Q: What does r²SCAN give for 3R-silver aluminate?
A: The unit cell volume (hexagonal axes, 12 atoms) is 132.0 Å³.

Q: What does r2SCAN+rVV10 give for cadmium sulfide (space group I4/m)?
A: The unit-cell volume (16 atoms) is 477.3 Å³ and the volume per atom is 29.83 Å³.

Task: estimate the LDA result for YIrSi (space group Pnma).
Answer: conventional cell volume (12 atoms) 205.8 Å³

Task: estimate the PBE+D3(BJ) result for In$_{2}$GaSe$_{3}$ (space group Cm).
Answer: cell volume V 667.1 Å³ and number of atoms in the cell 24

Q: What does PBEsol give for Pb$_{5}$Sb$_{2}$OTe (space group P4/mmm)?
A: The conventional cell volume (9 atoms) is 264.6 Å³.

Task: estimate the PBE result for HgPb2TeO6 (space group Fm-3m).
Answer: unit-cell volume (Z = 4) 600.5 Å³

Task: estimate the HSE06 result for AuCu$_{4}$Ni$_{2}$ (space group P-1).
Answer: cell volume (Z = 1) 86.22 Å³

Q: What does LDA give for germanium?
A: The volume of the unit cell (8 atoms) is 174.7 Å³.

Q: What does r²SCAN give for SrSnSeS (space group Cm)?
A: The cell volume (16 atoms) is 455.3 Å³ and the volume per atom is 28.46 Å³.

Task: estimate the r²SCAN result for HfNb2Cu (space group P42/mmc).
Answer: volume of the unit cell (8 atoms) 139.1 Å³ and volume per atom 17.39 Å³

Q: What does WC give for MgAgZn2Se4 (space group I-42m)?
A: The unit-cell volume is 383.0 Å³, the number of atoms in the cell is 16 and the volume per atom is 23.94 Å³.

Q: What does r²SCAN give for Fe$_{13}$Zr$_{2}$O$_{20}$ (space group I-4)?
A: The unit cell volume (Z = 4) is 1536 Å³.

Q: What does optPBE-vdW give for YGaCu$_{2}$Te$_{4}$ (space group P2/m)?
A: The conventional cell volume (8 atoms) is 224.7 Å³.

Task: estimate the GFN1-xTB (tight binding) result for Ge$_{7}$Si$_{2}$C (space group R3m).
Answer: unit cell volume (hexagonal axes, Z = 3) 635.1 Å³ and volume per atom 21.17 Å³

Q: What does PBE+D3(BJ) give for ordered Mg$_{0.5}$Cd$_{0.5}$I$_{2}$ (space group P2$_{1}$/m)?
A: The volume of the unit cell (12 atoms) is 476.8 Å³.

Task: estimate the r²SCAN result for Tb$_{4}$Ga$_{2}$O$_{9}$ (space group P2$_{1}$/c).
Answer: cell volume (60 atoms) 843.6 Å³

Task: estimate the PET-OMAD-S (machine-learned potential) result for Y2GaSn2As (space group Amm2).
Answer: unit cell volume 275.8 Å³ and number of formula units Z 2

Task: estimate the MACE-MPA-0 (machine-learned potential) result for Y2Fe3RuGe4 (space group C222).
Answer: unit-cell volume 331.0 Å³, number of atoms in the cell 20 and volume per atom 16.55 Å³

Task: estimate the r2SCAN+SOC result for GaAlAs2 (space group Cm).
Answer: volume of the unit cell 365.2 Å³ and number of formula units Z 4

Task: estimate the revPBE result for Ta (space group Im-3m).
Answer: unit cell volume (2 atoms) 37.09 Å³

Q: What does TM give for HfRh (space group P4/mmm)?
A: The cell volume is 33.94 Å³ and the number of atoms in the cell is 2.

Task: estimate the r²SCAN result for rock-salt neptunium monosulfide.
Answer: cell volume V 176.1 Å³, number of atoms in the cell 8 and volume per atom 22.01 Å³

Task: estimate the HSE06 result for Cd$_{3}$Ga$_{3}$Bi$_{3}$SeS$_{2}$ (space group Cm).
Answer: conventional cell volume 703.0 Å³ and number of formula units Z 2

Task: estimate the PBEsol result for InBSb$_{2}$ (space group R3m).
Answer: unit-cell volume (hexagonal axes, 12 atoms) 305.8 Å³

Q: What does PET-OMat-S (machine-learned potential) give for Fe$_{3}$AlB (space group Pm-3m)?
A: The volume of the conventional unit cell (Z = 1) is 55.07 Å³.

Q: What does r2SCAN+rVV10 give for Ag$_{2}$BeSnS$_{4}$ (space group I-42m)?
A: The unit cell volume (16 atoms) is 333.4 Å³.

Task: estimate the PET-OMAD-S (machine-learned potential) result for Hg6TeSSe4 (space group Cm).
Answer: unit-cell volume 698.6 Å³ and number of formula units Z 2

Task: estimate the r²SCAN result for Hf$_{4}$TiN$_{4}$ (space group I4/m).
Answer: cell volume V 223.9 Å³ and number of formula units Z 2

Task: estimate the PBEsol result for Cr$_{3}$CuN (space group Pm-3m).
Answer: unit-cell volume 52.34 Å³ and number of atoms in the cell 5

Task: estimate the r²SCAN result for Pt4Sn5 (space group P63/mmc).
Answer: unit-cell volume 379.1 Å³, number of formula units Z 2 and volume per atom 21.06 Å³

Task: estimate the vdW-DF3-opt2 result for barite-type strontium sulfate.
Answer: unit cell volume (Z = 4) 306.0 Å³

Q: What does HSE06 give for TiW (space group I4/mmm)?
A: The cell volume V is 257.3 Å³, the number of atoms in the cell is 16 and the volume per atom is 16.08 Å³.